First-principles data

| crystal | space group | method | result |
|---|---|---|---|
| Fr2TlF4 | I4/mmm | r2SCAN meta-GGA | Tl 6s PDOS at E_F (states/eV/Tl atom) 0.61; Tl 6p PDOS at E_F (states/eV/Tl atom) 0.028; F 2p PDOS at E_F (states/eV/F atom) 0.11 |
| MnPd2Te6 | C2/m | r2SCAN+rVV10 | Mn 3d PDOS at E_F (states/eV/Mn atom) 0.28; Pd 4d PDOS at E_F (states/eV/Pd atom) 0.18; Te 5s PDOS at E_F (states/eV/Te atom) 0.012; Te 5p PDOS at E_F (states/eV/Te atom) 0.45 |
| LaThN2 | R-3m | r2SCAN meta-GGA | La 5d PDOS at E_F (states/eV/La atom) 0.66; La 4f PDOS at E_F (states/eV/La atom) 0.076; Th 6d PDOS at E_F (states/eV/Th atom) 0.29; Th 5f PDOS at E_F (states/eV/Th atom) 0.18; N 2p PDOS at E_F (states/eV/N atom) 0.052 |
| Ti4AgIn | Cmmm | r2SCAN meta-GGA | Ti 3d PDOS at E_F (states/eV/Ti atom) 0.70; Ag 4d PDOS at E_F (states/eV/Ag atom) 0.051; In 5s PDOS at E_F (states/eV/In atom) 0.015; In 5p PDOS at E_F (states/eV/In atom) 0.35 |
| Ho6FeBi2 | P-62m | r2SCAN+rVV10 | Ho 5d PDOS at E_F (states/eV/Ho atom) 0.84; Fe 3d PDOS at E_F (states/eV/Fe atom) 0.28; Bi 6s PDOS at E_F (states/eV/Bi atom) 0.011; Bi 6p PDOS at E_F (states/eV/Bi atom) 0.11 |
| Ba4Ag3Ga | Pmm2 | r2SCAN meta-GGA | Ba 5d PDOS at E_F (states/eV/Ba atom) 0.78; Ag 4d PDOS at E_F (states/eV/Ag atom) 0.027; Ga 4s PDOS at E_F (states/eV/Ga atom) 0.019; Ga 4p PDOS at E_F (states/eV/Ga atom) 0.89 |
| Pd3PtCu4 | P4/mmm | r2SCAN meta-GGA | Pd 4d PDOS at E_F (states/eV/Pd atom) 0.55; Pt 5d PDOS at E_F (states/eV/Pt atom) 0.67; Cu 3d PDOS at E_F (states/eV/Cu atom) 0.28 |
| LaPdCuAs2 | I-4m2 | r2SCAN meta-GGA | La 5d PDOS at E_F (states/eV/La atom) 0.57; La 4f PDOS at E_F (states/eV/La atom) 0.14; Pd 4d PDOS at E_F (states/eV/Pd atom) 0.34; Cu 3d PDOS at E_F (states/eV/Cu atom) 0.12; As 4s PDOS at E_F (states/eV/As atom) 0.056; As 4p PDOS at E_F (states/eV/As atom) 0.47 |
| Zr2SiAsTe2 | P-4m2 | r2SCAN+rVV10 | Zr 4d PDOS at E_F (states/eV/Zr atom) 0.44; Si 3p PDOS at E_F (states/eV/Si atom) 0.16; As 4s PDOS at E_F (states/eV/As atom) 0.015; As 4p PDOS at E_F (states/eV/As atom) 0.078; Te 5s PDOS at E_F (states/eV/Te atom) 0.007; Te 5p PDOS at E_F (states/eV/Te atom) 0.079 |
| Ba3AlS5 | I4/mcm | r2SCAN+rVV10 | Ba 5d PDOS at E_F (states/eV/Ba atom) 0.13; Al 3p PDOS at E_F (states/eV/Al atom) 0.019; S 3p PDOS at E_F (states/eV/S atom) 1.22 |
| Mg2HfRh4Sn | P4/mmm | r2SCAN meta-GGA | Hf 5d PDOS at E_F (states/eV/Hf atom) 0.23; Rh 4d PDOS at E_F (states/eV/Rh atom) 0.30; Sn 5s PDOS at E_F (states/eV/Sn atom) 0.023; Sn 5p PDOS at E_F (states/eV/Sn atom) 0.29 |
| Ta3InC | Cmcm | r2SCAN meta-GGA | Ta 5d PDOS at E_F (states/eV/Ta atom) 0.55; In 5s PDOS at E_F (states/eV/In atom) 0.012; In 5p PDOS at E_F (states/eV/In atom) 0.10; C 2p PDOS at E_F (states/eV/C atom) 0.047 |
| AgTa2O6 | P4/mmm | r2SCAN meta-GGA | Ag 4d PDOS at E_F (states/eV/Ag atom) 0.86; Ta 5d PDOS at E_F (states/eV/Ta atom) 0.028; O 2p PDOS at E_F (states/eV/O atom) 0.60 |
| CuPt2Se4 | P2/m | r2SCAN meta-GGA | Cu 3d PDOS at E_F (states/eV/Cu atom) 0.028; Pt 5d PDOS at E_F (states/eV/Pt atom) 0.018; Se 4p PDOS at E_F (states/eV/Se atom) 0.023 |
| BaCa3Ag2 | C2/m | r2SCAN meta-GGA | Ba 5d PDOS at E_F (states/eV/Ba atom) 1.05; Ca 3d PDOS at E_F (states/eV/Ca atom) 0.58; Ag 4d PDOS at E_F (states/eV/Ag atom) 0.022 |
| CrUS3 | Pnma | r2SCAN meta-GGA | Cr 3d PDOS at E_F (states/eV/Cr atom) 0.55; U 6d PDOS at E_F (states/eV/U atom) 0.13; U 5f PDOS at E_F (states/eV/U atom) 1.90; S 3p PDOS at E_F (states/eV/S atom) 0.13 |
| La3Ga2Ge2 | C2/m | r2SCAN meta-GGA | La 5d PDOS at E_F (states/eV/La atom) 0.76; La 4f PDOS at E_F (states/eV/La atom) 0.080; Ga 4s PDOS at E_F (states/eV/Ga atom) 0.016; Ga 4p PDOS at E_F (states/eV/Ga atom) 0.25; Ge 4s PDOS at E_F (states/eV/Ge atom) 0.006; Ge 4p PDOS at E_F (states/eV/Ge atom) 0.26 |
| MgAu8Ga2 | P-1 | r2SCAN meta-GGA | Au 5d PDOS at E_F (states/eV/Au atom) 0.063; Ga 4s PDOS at E_F (states/eV/Ga atom) 0.095; Ga 4p PDOS at E_F (states/eV/Ga atom) 0.31 |
| LaIrPdAs2 | P4/nmm | r2SCAN meta-GGA | La 5d PDOS at E_F (states/eV/La atom) 0.36; La 4f PDOS at E_F (states/eV/La atom) 0.093; Ir 5d PDOS at E_F (states/eV/Ir atom) 0.35; Pd 4d PDOS at E_F (states/eV/Pd atom) 0.32; As 4s PDOS at E_F (states/eV/As atom) 0.043; As 4p PDOS at E_F (states/eV/As atom) 0.28 |
| Nb2Fe3Ru | P63/mmc | r2SCAN meta-GGA | Nb 4d PDOS at E_F (states/eV/Nb atom) 1.17; Fe 3d PDOS at E_F (states/eV/Fe atom) 0.67; Ru 4d PDOS at E_F (states/eV/Ru atom) 0.82 |
| V6WGe | Pm-3 | r2SCAN meta-GGA | V 3d PDOS at E_F (states/eV/V atom) 0.75; W 5d PDOS at E_F (states/eV/W atom) 0.50; Ge 4s PDOS at E_F (states/eV/Ge atom) 0.009; Ge 4p PDOS at E_F (states/eV/Ge atom) 0.043 |
| ZrFeIn5 | P4/mmm | r2SCAN meta-GGA | Zr 4d PDOS at E_F (states/eV/Zr atom) 0.73; Fe 3d PDOS at E_F (states/eV/Fe atom) 0.82; In 5s PDOS at E_F (states/eV/In atom) 0.039; In 5p PDOS at E_F (states/eV/In atom) 0.20 |
| La2CoRhSi4 | Amm2 | r2SCAN meta-GGA | La 5d PDOS at E_F (states/eV/La atom) 0.67; La 4f PDOS at E_F (states/eV/La atom) 0.082; Co 3d PDOS at E_F (states/eV/Co atom) 0.61; Rh 4d PDOS at E_F (states/eV/Rh atom) 0.43; Si 3p PDOS at E_F (states/eV/Si atom) 0.23 |
| SrRuIrSn2 | P4/nmm | r2SCAN meta-GGA | Sr 4d PDOS at E_F (states/eV/Sr atom) 0.32; Ru 4d PDOS at E_F (states/eV/Ru atom) 1.08; Ir 5d PDOS at E_F (states/eV/Ir atom) 0.63; Sn 5s PDOS at E_F (states/eV/Sn atom) 0.052; Sn 5p PDOS at E_F (states/eV/Sn atom) 0.39 |